La2Fe2Sn2C (lanthanum iron tin carbide) [No. 12] | DFT-r2SCAN | mean Bader charge (La): 1.53 e | mean Bader charge (Fe): 0.09 e | mean Bader charge (Sn): -0.89 e | mean Bader charge (C): -1.47 e
Pnnm CaCl2(100) covered by P21/c ZnAs2(010) | r2SCAN+rVV10 with HSE06 band edges | valence offset (film less substrate): 3.84 eV | conduction offset (film less substrate): -2.32 eV
Fe6BSi2 [No. 189] | DFT-PBEsol | energy of formation: -0.41 eV per atom
La2Pd4GaGe3 (lanthanum palladium gallium germanide) [No. 115] | DFT-r2SCAN | phonon-limited resistivity at 300 K along the best direction in r2SCAN, with any correction for spin-orbit coupling: 43.00 μΩ cm
TiSi2O6 [No. 5] | DFT-r2SCAN | static permittivity: 5.4
NBrCl [No. 2] | rVV10 | energy of formation: -0.24 eV per atom
V2MoS6 [C2/m] | DFT-r2SCAN (remark: The state that began with all its spins parallel has moments of quite other sizes, and lies 10 meV per spin above this order in r2SCAN+rVV10, which is far less than in the model. So its spins don't follow the model, and none of these values can be relied on) | mean field temperature: 188 K | magnon bandwidth: 306 meV
K2NiF4-type Ba2ZrO4, under +2.25% shear between [110] and [001] | DFT-HSE06 | calculated smallest direct gap: 4.810 eV | energy relative to the unstrained cell: 1.281 meV/atom | shear stress: 1.085 GPa
Zn2(BO3)(OH) [No. 4] | DFT-r2SCAN | powder d: 0.87 pm/V | largest d with pump and harmonic polarised alike: 1.55 pm/V | Miller ratio: 0.172 pm/V
scheelite-type UGeO4, (001) slab, 8.2 Å thin film | DFT-PBEsol | largest spin moment on one atom: 2.099 μB
Sc4FeSb (scandium iron antimonide) [No. 15] | DFT-r2SCAN | nearest neighbours (Sc–Fe): 2.66 Å | nearest neighbours (Sc–Sb): 3.02 Å
Mg3Al14O24 [Cm], Al vacancy, site 4b at 0.0 0.25 0.38 | DFT-HSE06 | transition level above valence band (-1/-2): 1.46 eV | transition level below conduction band (-1/-2): 4.97 eV | transition level above valence band (-2/-3): 2.19 eV | transition level below conduction band (-2/-3): 4.25 eV